DFT results

* In₃AuSr₂ (Cm): PBEsol volume of the conventional unit cell 326.2 Å³, number of atoms in the cell 12
* ZnCdSSe (P3m1): PBEsol volume of the conventional unit cell 188.4 Å³, number of formula units Z 2, volume per atom 23.54 Å³
* Ga₄Ti₂Er (I4/mmm): r2SCAN volume of the conventional unit cell 244.3 Å³, number of formula units Z 2
* HgZn4SSe4 (F222): PBEsol volume of the conventional unit cell 917.2 Å³, number of atoms in the cell 40, volume per atom 22.93 Å³
* Ag₂Mg₅Ca (Immm): r2SCAN volume of the conventional unit cell (Z = 2) 373.6 Å³, volume per atom 23.35 Å³
* Zr₂SiGe (C2/m): PBEsol volume of the conventional unit cell (8 atoms) 144.6 Å³
* Hf4MnGa (P4/mcc): SevenNet-0 (machine-learned potential) volume of the conventional unit cell 232.9 Å³, number of atoms in the cell 12
* Mo₅Nb₃ (C2/m): PBEsol volume of the conventional unit cell 256.0 Å³, number of formula units Z 2, volume per atom 16.00 Å³
* MgBr₂ (R-3m): LDA volume of the conventional unit cell (hexagonal axes, Z = 3) 226.5 Å³, volume per atom 25.17 Å³
* AlIn₃Sb₄ (Pm): BEEF-vdW volume of the conventional unit cell 284.4 Å³, number of atoms in the cell 8
* NbAl₃O₇ (Pnma): r2SCAN volume of the conventional unit cell (Z = 4) 559.1 Å³, volume per atom 12.71 Å³
* AgPS3 (C2/m): r²SCAN+rVV10 volume of the conventional unit cell 419.8 Å³, number of formula units Z 4
* theta-Al2O3 (C2/m): SevenNet-0 (machine-learned potential) volume of the conventional unit cell 192.9 Å³, number of atoms in the cell 20, volume per atom 9.645 Å³
* Al₃PAs₂ (I-4m2): r2SCAN volume of the conventional unit cell (12 atoms) 264.5 Å³, volume per atom 22.04 Å³
* AgZnGaS3 (P1): r2SCAN volume of the conventional unit cell 125.0 Å³, number of formula units Z 1
* AlGa₃Sb₄ (P3m1): PET-OMAD-S (machine-learned potential) volume of the conventional unit cell (8 atoms) 229.2 Å³